Calculated properties

Calculations on CsCl-type ScAu with PET-OMat (a learned potential that was trained on PBE), at its own relaxed structure and not DFT's yield a cell volume V (2 atoms) of 39.44 Å³ and a volume per atom of 19.72 Å³.
Calculations on Ti$_3$SeS$_5$ in P31m with rVV10 yield a cell volume V of 180.8 Å³, a number of formula units Z of 1 and a volume per atom of 20.09 Å³.
Calculations on WMn4B5 in I41/a with r2SCAN meta-GGA yield a cell volume V of 716.8 Å³ and a number of formula units Z of 8.
Calculations on 1T-GeTe2 in P-3m1 with r2SCAN+rVV10 yield a cell volume V (3 atoms) of 85.02 Å³.